{"compound": "Na3InP2O8", "space_group": "C2/m, no. 12", "method": "r2SCAN", "αe": 3.91, "electron-polaron binding energy Eb [meV]": 183, "polaronic electron mass [m0]": 1.3, "Fröhlich electron-phonon coupling parameter for holes": 7.98, "mean longitudinal optical phonon energy [meV]": 44}
{"compound": "CsEuS2O8", "space_group": "P-3, no. 147", "method": "r2SCAN", "average volume per atom [Å^3/atom]": 18.3}
{"compound": "Ni3Al4O9", "space_group": "Cm", "system": "(10-1) surface", "method": "r2SCAN", "remark": "may be polar", "surface energy γ [J m⁻²]": 1.49}
{"compound": "Au5Sc3", "space_group": "P4/mmm, no. 123", "method": "r2SCAN", "unscreened plasma energy of the conduction electrons [eV]": 4.22, "lowest unscreened intraband plasma energy over electric-field directions [eV]": 3.83, "energy of the lowest-lying plasmon [eV]": 11.58, "solar absorptance of an opaque sample [%]": 50, "daylight transmission at 10 nm thickness [%]": 26, "spectral width of the hyperbolic regime [eV]": 0.00}